DFT results

- Ce₃NaRb₃Se₈ in #166: r²SCAN+rVV10 shifted to the HSE06 gap calculated absorption threshold measured from the band-gap energy 0.13 eV, photon energy hν at the 10 per micron onset of direct absorption 2.14 eV, α_direct at λ = 589 nm 7.3 per μm, theoretical maximum power conversion efficiency of a 0.5 μm thick solar cell from direct absorption 26.7 %
- LiRbSbTl in #160: r²SCAN-L ΔEf -0.47 eV atom⁻¹
- Cr₄CuMnS₈ in #216: r2SCAN meta-GGA F_vib including zero-point energy at 50 K 44 meV/atom, F_vib including zero-point energy at 100 K 42 meV/atom, F_vib including zero-point energy at 200 K 30 meV/atom, F_vib including zero-point energy at 298 K 8 meV/atom, F_vib including zero-point energy at 600 K -99 meV/atom, F_vib including zero-point energy at 1000 K -299 meV/atom
- Cd₃MgS₃Se in #1, Bi_Cd (next to 3 S and 1 Se), 1 out of 12: AM05 (remark: doubtful: the moment doesn't fit the electron count, so bands are partly filled on this k-mesh) calculated widest DOS gap near the Fermi level EF 1.426 eV, calculated occupied-unoccupied gap 0.000 eV
- As₄Pd₄Zr₃ in #121: r2SCAN meta-GGA lowest ω_opt(Γ) (< 0 if imaginary) 89.22 cm⁻¹
- In₄PtRh in #123: r2SCAN meta-GGA unscreened free-electron (Drude) plasma energy 7.16 eV, minimum unscreened ħω_p over polarizations 6.99 eV, lowest volume plasmon energy Ep 12.81 eV, −Re(ε)/Im(ε) at a wavelength of 633 nm 1.3, opaque-surface solar absorptance α_sol 27 %, VLT (10 nm film) 47 %
- FeFrO₈Se₂ in #148: r²SCAN+U me* in the ab plane 9.3 m₀
- silicon dioxide, Br interstitial migration, α-quartz, 1+ charge state: r2SCAN meta-GGA (remark: this method missed its lab check) migration barrier along [0 0 1] 0.47 eV
- Ga contact to GaSb(100): r²SCAN with HSE06 band edges (remark: this method failed a lab check: a barrier's change between two contacts on one III–V crystal; this method failed a lab check: a barrier's change between two nitrides or other such compounds on Si or Ge) electron Schottky barrier 0.504 eV, hole Schottky barrier 0.0339 eV; vs observed: Ga on GaSb: Schottky barrier for electrons 0.47 eV (single crystal, (110) face, in situ cleaved, n-type, UPS)
- Au₈Cu₂Hf in #12: r2SCAN meta-GGA worst-axis ρ0λ 24.9 ×10⁻¹⁶ Ω m²
- BiTi in #194: r2SCAN meta-GGA calculated Eg (with SOC) 0.00 eV
- Al₁₀MgRh₂ in #63: r2SCAN meta-GGA N(EF) 0.21 per eV per atom